Calculated properties

r2SCAN meta-GGA run on monoclinic CaMg3C6 (Pm, No. 6) finished: Mg–neighbour distance averaged over the 5 closest atoms = 2.332 Å, Ca–neighbour distance averaged over the 5 closest atoms = 2.473 Å